Computed values

Q: What does r2SCAN + SOC give for C₁₁H₉CdN₇O₄ [#2]?
A: The VB spin splitting is 0.00 meV, the valence-band spin-splitting coefficient α is 0.00 eV Å, the conduction-band spin splitting is 0.00 meV and the k-linear conduction-band spin-splitting coefficient is 0.00 eV Å.

Q: What does MS-PBEl give for cubic TiAl₃?
A: The D(E) averaged from about 0.2 eV below to about 0.2 eV above EF is 0.566 states/eV per atom and the avg. Fermi velocity vF is 5.197 10⁵ m/s.

Q: What does GW (G0W0@r2SCAN) give for Mg4N2Se [Cmcm]?
A: The computed minimum direct band gap is 2.206 eV.

Q: What does r2SCAN with HSE06 band edges give for a nickel dopant on a magnesium site in olivine-type Mg₂SiS₄ [#62] (4a (0, 0, 0))?
A: The photoluminescence linewidth at 300 K for recombination of a valence-band hole with the defect in charge state -1 is 0.35 eV.

Q: What does HSE06 hybrid DFT give for Ba₃Bi₂CdO₉ [#164]?
A: The computed E_gap is 0.00 eV.

Task: estimate the r2SCAN meta-GGA result for HfZrGe₂O₈ [#119] (absolute temperature 600 K).
Answer: lattice thermal conductivity κL 5.8 W/mK, phonon thermal conductivity of the isotopically pure crystal 5.8 W/mK, lattice thermal conductivity κL for 100 nm grains 4.5 W/mK, lattice thermal diffusivity 1.8 mm²/s, volumetric specific heat at constant volume 3.21 MJ/(m³ K) and Cv-weighted anharmonic phonon linewidth as % of frequency 3.1

Q: What does r2SCAN meta-GGA give for a neutral S-on-Mn antisite (6-fold site) in Y3Mn3S8 [R-3m] (28-atom cell, from the pure elements) (remark: not the ground state; doubtful: it includes the strain energy of another functional's geometry)?
A: The E_f is 4.59 eV.

Q: What does r2SCAN shifted to the HSE06 gap give for Ba₇Pt(BO₃)₆ [#148]?
A: The refractive index extrapolated to infinite wavelength is 1.82, the ε∞ is 3.32, the RI at 589 nm is 1.86, the zero-frequency electronic birefringence Δn(0) is 0.008, the Δn(589 nm) is 0.011 and the V-number is 31.